Computed values

formula, symmetry, theory, result
NaCl-type lutetium monotelluride, -, PBE, unit cell volume (8 atoms) 221.0 Å³; volume per atom 27.63 Å³
GaAlB4, Immm, AM05, conventional cell volume 106.2 Å³; number of formula units Z 2
Ti2NiLi5, I4/mmm, r2SCAN, unit-cell volume 243.0 Å³; number of atoms in the cell 16
RhAgCu2, P4/mmm, AM05, conventional cell volume 52.67 Å³; number of formula units Z 1
potassium nitrite (KNO2), P2_1/c, SevenNet-l3i5 (machine-learned potential), unit cell volume (16 atoms) 305.9 Å³; volume per atom 19.12 Å³
GaNaCl3, P2_1/c, r²SCAN+rVV10, cell volume V (20 atoms) 522.0 Å³; volume per atom 26.10 Å³
Au2Co2WTa2, I4/mmm, r2SCAN, cell volume V (Z = 2) 215.0 Å³
IrTiP, P-62m, PET-MAD-S 1.6 (machine-learned potential), unit-cell volume 125.6 Å³; number of atoms in the cell 9
strontium molybdate (SrMoO4), I4_1/amd, r2SCAN, cell volume V 403.8 Å³; number of formula units Z 4
Zn3S2Se, P6_3mc, PBEsol, unit-cell volume (Z = 2) 243.4 Å³
HgAgCuSiS4, Pc, r2SCAN, cell volume V (Z = 2) 331.5 Å³
zinc silicon nitride (ZnSiN2), Ima2, PET-MAD-S 1.6 (machine-learned potential), unit-cell volume 187.4 Å³; number of formula units Z 4
AlGd2Mg2, Fdd2, PBE+U, conventional cell volume (40 atoms) 1055 Å³
BaNiF6, R-3m, r²SCAN+rVV10, "volume of the conventional unit cell (hexagonal axes, Z = 3) 316.3 Å³"
cubic gallium antimonide, -, MACE-MPA-0 (machine-learned potential), unit cell volume (Z = 4) 238.7 Å³
MoWSe4, P-6m2, LDA, unit cell volume 117.4 Å³; number of formula units Z 1